Computed values

At the PBEsol level, Ir3Pd3Pt4H2 [Pmm2] shows a total magnetic moment per formula unit of 0.00 μB.
According to r2SCAN, tetragonal SrRhO3 [I4/mcm, tetragonal] has a magnetic moment per formula unit of 1.01 μB.
According to r2SCAN, HfNb4N [I4/mmm] has a magnetic moment of 0.00 μB/formula unit.
According to r2SCAN, orthorhombic CsTlO2 [Fdd2, orthorhombic] has a net magnetic moment of 0.00 μB/formula unit.
According to r2SCAN+rVV10, monoclinic Rb2CePa2Te6 [C2/m, monoclinic] has a net magnetic moment of 4.00 μB/formula unit.
At the rev-vdW-DF2 level, trigonal Sn3TeSe2 [P-3m1, trigonal] shows a total magnetic moment per formula unit of 0.00 μB.
At the r2SCAN level, 12R-Cs2NaAlF6 shows a magnetic moment per formula unit of 0.00 μB.
At the r2SCAN level, Be3As2 [Ia-3] shows a total spin moment of 0.00 μB/formula unit.
At the WC level, TiBr2 [Fm-3m] (remark: another spin order may be lower) shows a magnetic moment of 2.00 μB per formula unit.
According to r2SCAN+rVV10, orthorhombic CsPdH3 [Immm, orthorhombic] has a magnetic moment per formula unit of 0.00 μB.
According to r2SCAN+U, triclinic Na2Mg5Si4O14 [P-1, triclinic] has a net magnetic moment of 0.00 μB/formula unit.
At the optB88-vdW level, ilmenite NiTiO3 [R-3, rhombohedral] (remark: not the ground state) shows a magnetic moment of 2.0 μB/formula unit.